Computed values

When skutterudite LaRu₄Sb₁₂ is calculated with r²SCAN+rVV10, the cell volume V is 807.5 Å³, the number of atoms in the cell is 34 and the volume per atom is 23.75 Å³.
When CdHgSTe (space group R3m) is calculated with PET-OMat-S (machine-learned potential), the cell volume V (hexagonal axes) is 378.9 Å³ and the number of formula units Z is 3.
When MnSeO5 (space group C2/c) is calculated with DFT (r2SCAN), the cell volume V (Z = 4) is 336.0 Å³.
When Hf3Mn2Ag (space group P4/mmm) is calculated with OFR2, the cell volume V (Z = 1) is 99.58 Å³ and the volume per atom is 16.60 Å³.
We ran DFT (r2SCAN) on Zn5As2S10 (space group C2) and found that its cell volume V (Z = 2) is 733.4 Å³.
When theta-MnN (space group I4/mmm) is calculated with DFT (r2SCAN), the cell volume V is 36.72 Å³ and the number of atoms in the cell is 4.
When Cs₂Cu₆S₅ (space group I4/mmm) is calculated with DFT (r2SCAN), the cell volume V is 518.2 Å³ and the number of atoms in the cell is 26.
When NaCdPb (space group P4/nmm) is calculated with DFT (PBE), the cell volume V is 173.4 Å³, the number of atoms in the cell is 6 and the volume per atom is 28.90 Å³.